{"formula": "rhombohedral Sc₃Ir₄Zn", "sg": "R3̄m", "xc": "r²SCAN", "interband ε2 (3 eV)": 9.6, "interband ε2 (5 eV)": 16}
{"formula": "Ba2PdZn5", "sg": "Cmcm", "xc": "r²SCAN", "interband ε2 (0.5 eV)": 92, "interband ε2 (0.75 eV)": 63, "interband ε2 (1 eV)": 46, "interband ε2 (1.25 eV)": 38, "interband ε2 (1.5 eV)": 26, "interband ε2 (2 eV)": 17}
{"formula": "Ag9ZnGa2", "sg": "P4/mmm", "xc": "r²SCAN", "interband ε2 (0.5 eV)": 79, "interband ε2 (0.75 eV)": 44, "interband ε2 (1 eV)": 27, "interband ε2 (1.25 eV)": 19, "interband ε2 (1.5 eV)": 10, "interband ε2 (2 eV)": 5.8}
{"formula": "tetragonal CaNi₂As₂", "sg": "I4/mmm", "xc": "r²SCAN", "interband ε2 (3 eV)": 7.1, "interband ε2 (5 eV)": 6.9}
{"formula": "tetragonal BaSr₂LaPt", "sg": "P4/mmm", "xc": "r²SCAN", "interband ε2 (3 eV)": 5.6, "interband ε2 (5 eV)": 2.8}
{"formula": "ZrTa5Ru6", "sg": "P2/m", "xc": "r²SCAN", "interband ε2 (0.5 eV)": 46, "interband ε2 (0.75 eV)": 30, "interband ε2 (1 eV)": 38, "interband ε2 (1.25 eV)": 35, "interband ε2 (1.5 eV)": 29, "interband ε2 (2 eV)": 24}
{"formula": "orthorhombic Sc₆Ni₅Cu", "sg": "Cmmm", "xc": "r²SCAN", "interband ε2 (3 eV)": 11, "interband ε2 (5 eV)": 9.6}
{"formula": "tetragonal RaLa₂Mn₂O₇", "sg": "I4/mmm", "xc": "r²SCAN+U", "interband ε2 (0.5 eV)": 3.5, "interband ε2 (0.75 eV)": 4.1, "interband ε2 (1 eV)": 3.3, "interband ε2 (1.25 eV)": 9.7, "interband ε2 (1.5 eV)": 3.5, "interband ε2 (2 eV)": 1.7}
{"formula": "rhombohedral Y₂CTe", "sg": "R3̄m", "xc": "r²SCAN", "interband ε2 (3 eV)": 4.6, "interband ε2 (5 eV)": 9.9}
{"formula": "Ni2InGa5", "sg": "Immm", "xc": "r²SCAN", "interband ε2 (3 eV)": 21, "interband ε2 (5 eV)": 7.1}
{"formula": "orthorhombic Sc₃Ru", "sg": "Immm", "xc": "r²SCAN", "interband ε2 (0.5 eV)": 46, "interband ε2 (0.75 eV)": 32, "interband ε2 (1 eV)": 26, "interband ε2 (1.25 eV)": 22, "interband ε2 (1.5 eV)": 19, "interband ε2 (2 eV)": 16}
{"formula": "cubic CaAg₃O₄", "sg": "Pm3̄n", "xc": "r²SCAN", "interband ε2 (3 eV)": 7.2, "interband ε2 (5 eV)": 4.9}
{"formula": "hexagonal NbNiSn", "sg": "P6₃/mmc", "xc": "r²SCAN", "interband ε2 (3 eV)": 17, "interband ε2 (5 eV)": 12}
{"formula": "rhombohedral YNi₁₂B₆", "sg": "R3̄m", "xc": "r²SCAN", "interband ε2 (0.5 eV)": 88, "interband ε2 (0.75 eV)": 60, "interband ε2 (1 eV)": 38, "interband ε2 (1.25 eV)": 29, "interband ε2 (1.5 eV)": 24, "interband ε2 (2 eV)": 16}
{"formula": "tetragonal CoNi₂Pd", "sg": "P4/mmm", "xc": "r²SCAN", "interband ε2 (3 eV)": 11, "interband ε2 (5 eV)": 4.7}
{"formula": "monoclinic Ba₂Pd₆ZnSn", "sg": "C2/m", "xc": "r²SCAN", "interband ε2 (0.5 eV)": 38, "interband ε2 (0.75 eV)": 27, "interband ε2 (1 eV)": 21, "interband ε2 (1.25 eV)": 17, "interband ε2 (1.5 eV)": 20, "interband ε2 (2 eV)": 19}
{"formula": "Mg6IrIn2", "sg": "P-62m", "xc": "r²SCAN", "interband ε2 (0.5 eV)": 85, "interband ε2 (0.75 eV)": 63, "interband ε2 (1 eV)": 50, "interband ε2 (1.25 eV)": 29, "interband ε2 (1.5 eV)": 28, "interband ε2 (2 eV)": 23}
{"formula": "orthorhombic TiPdCu₂", "sg": "Pmmn", "xc": "r²SCAN", "interband ε2 (0.5 eV)": 41, "interband ε2 (0.75 eV)": 35, "interband ε2 (1 eV)": 23, "interband ε2 (1.25 eV)": 32, "interband ε2 (1.5 eV)": 29, "interband ε2 (2 eV)": 22}
{"formula": "Ni3Ir", "sg": "Pmm2", "xc": "r²SCAN", "interband ε2 (0.5 eV)": 113, "interband ε2 (0.75 eV)": 68, "interband ε2 (1 eV)": 55, "interband ε2 (1.25 eV)": 47, "interband ε2 (1.5 eV)": 43, "interband ε2 (2 eV)": 30}
{"formula": "Pd4AgBi", "sg": "C2/m", "xc": "r²SCAN", "interband ε2 (3 eV)": 11, "interband ε2 (5 eV)": 6.4}
{"formula": "cubic RhZn₇", "sg": "Fm3̄m", "xc": "r²SCAN", "interband ε2 (0.5 eV)": 63, "interband ε2 (0.75 eV)": 37, "interband ε2 (1 eV)": 19, "interband ε2 (1.25 eV)": 18, "interband ε2 (1.5 eV)": 22, "interband ε2 (2 eV)": 23}
{"formula": "tetragonal Zr₂RuAu", "sg": "P4/mmm", "xc": "r²SCAN", "interband ε2 (0.5 eV)": 46, "interband ε2 (0.75 eV)": 39, "interband ε2 (1 eV)": 43, "interband ε2 (1.25 eV)": 33, "interband ε2 (1.5 eV)": 23, "interband ε2 (2 eV)": 15}
{"formula": "tetragonal Ba₂ScMg₃Sn₄", "sg": "P4̄m2", "xc": "r²SCAN", "interband ε2 (3 eV)": 14, "interband ε2 (5 eV)": 5.5}
{"formula": "rhombohedral Y₄P₃", "sg": "R3̄m", "xc": "r²SCAN+rVV10", "interband ε2 (3 eV)": 8.8, "interband ε2 (5 eV)": 7.1}